Calculated properties

Task: estimate the DFT-r2SCAN result for Fr2Np2O7 (C2/m, no. 12).
Answer: calculated bandgap 1.07 eV

Q: What does DFT-r2SCAN give for B4HfV (Immm, no. 71)?
A: The calculated bandgap is 0.00 eV.

Task: estimate the DFT-HSE06 result for GeMn4N2Zn (P-6m2, no. 187).
Answer: calculated bandgap 0.00 eV

Task: estimate the DFT-HSE06 result for Na2SiO3 (sodium metasilicate) (Cmc21, no. 36).
Answer: calculated bandgap 5.69 eV

Task: estimate the DFT (LDA) result for ordered Mg0.5Zn0.5Hf0.5Ti0.5N2 (P2/m, no. 10).
Answer: calculated bandgap 0.71 eV

Q: What does DFT-r2SCAN give for Cr4GaNiSe8 (F-43m, no. 216)?
A: The calculated bandgap is 0.35 eV.

Q: What does DFT-HSE06 give for CuNiPd6Zn4 (I4/mmm, no. 139)?
A: The calculated bandgap is 0.00 eV.

Task: estimate the DFT-HSE06 result for Ag2HgOCl2 (Cmc21).
Answer: calculated bandgap 2.02 eV

Q: What does DFT-HSE06 give for Ag3Ta2 (I4/mmm, no. 139) (same cell size and shape as Ta2Cu3)?
A: The calculated bandgap is 0.00 eV.

Q: What does DFT-r2SCAN give for Pd2RuTa (P4/mmm, no. 123)?
A: The calculated bandgap is 0.00 eV.

Q: What does DFT-HSE06 give for Bi2O5Ti (Cmc21, no. 36)?
A: The calculated bandgap is 3.89 eV.

Q: What does HISS give for ordered AlP0.5As0.5 (I-42d, no. 122)?
A: The calculated bandgap is 2.47 eV.

Q: What does DFT (LDA) give for Rb4MoS4 (P-43m) (remark: doubtful: the gap is so narrow that the bands may be crossed or inverted)?
A: The calculated bandgap is 0.10 eV.

Q: What does DFT-HSE06 give for GaPo (P-6m2, no. 187)?
A: The calculated bandgap is 0.13 eV.

Q: What does DFT-r2SCAN give for Y5Si4 (P21/c)?
A: The calculated bandgap is 0.00 eV.

Q: What does Hartree-Fock give for PbSeSn3Te3 (Amm2, no. 38) (remark: doubtful: the cells may differ in a second way, such as a distortion that only some of them made, so their differences needn't come from the stated change)?
A: The calculated bandgap is 4.13 eV.